DFT results

Nb3WSi2C6 (space group P3m1, trigonal); DFT (PBEsol); unit cell volume (Z = 1): 149.9 Å³
Sn3GeP4 (space group C2/m, monoclinic); r2SCAN+D3(BJ); conventional cell volume (32 atoms): 812.6 Å³; volume per atom: 25.39 Å³
Y2ScInN (space group P4/mmm, tetragonal); r2SCAN meta-GGA; volume of the conventional unit cell (5 atoms): 103.8 Å³
MgTa2B6 (space group R-3m, rhombohedral); DFT (PBE); volume of the unit cell (hexagonal axes): 247.3 Å³; number of atoms in the cell: 27